At the optB86b-vdW level, AgCu$_4$Y (space group F$\bar{4}$3m, No. 216) shows a unit cell volume of 357.8 Å³ and a number of formula units Z of 4.
According to DFT-r2SCAN, Ni$_2$MgH$_3$ (space group I4/mmm, No. 139) has a volume of the conventional unit cell (Z = 2) of 92.76 Å³.
According to DFT-PBEsol, PtRu$_3$ (space group Imm2, No. 44) has a conventional cell volume of 109.8 Å³ and a number of formula units Z of 2.
At the DFT-r2SCAN level, Pt$_3$PdLaB (space group P6/mmm, No. 191) shows a cell volume V of 200.4 Å³ and a number of atoms in the cell of 12.
At the DFT-r2SCAN level, Zn$_4$TeSe$_3$ (space group I$\bar{4}$2m, No. 121) shows a volume of the unit cell of 385.8 Å³, a number of formula units Z of 2 and a volume per atom of 24.11 Å³.
According to vdW-DF-cx, AlNbNi$_2$ (space group Fm$\bar{3}$m, No. 225) has a volume of the unit cell (Z = 4) of 209.6 Å³.
At the r2SCAN+rVV10 level, Sm$_2$SrSe$_4$ (space group I$\bar{4}$2d, No. 122) shows a unit cell volume of 714.3 Å³, a number of formula units Z of 4 and a volume per atom of 25.51 Å³.
At the DFT-PBEsol level, CdMg$_{14}$Sb (space group P$\bar{6}$m2, No. 187) shows a volume of the conventional unit cell of 355.0 Å³, a number of atoms in the cell of 16 and a volume per atom of 22.19 Å³.
According to DFT-r2SCAN, Pd$_{21}$Mn$_{11}$ (space group P4/mmm, No. 123) has a volume of the conventional unit cell of 474.9 Å³ and a number of atoms in the cell of 32.
According to DFT (LDA), AgIrY$_2$C (space group P4/mmm, No. 123) has a unit cell volume of 92.11 Å³ and a number of atoms in the cell of 5.
According to DFT-r2SCAN, Rb$_2$Bi$_2$Se$_3$O$_9$F$_2$ (space group Cm, No. 8) has a cell volume (36 atoms) of 607.3 Å³.
According to vdW-DF2, CsCl-type TlI has a volume of the unit cell (2 atoms) of 85.84 Å³ and a volume per atom of 42.92 Å³.